Calculated properties

| formula | space group | theory | result |
|---|---|---|---|
| V5CrMg24O30 | No. 1 | r2SCAN+U | total magnetic moment per formula unit 0.00 μB |
| Fe2GdGe2 | No. 139 | PBE | magnetic moment 8.17 μB/formula unit |
| Mg2CoH6 | Cm | r2SCAN | total magnetic moment 0.00 μB/formula unit |
| MgTlAs | R-3m | optB86b-vdW | net moment per formula unit 0.00 μB |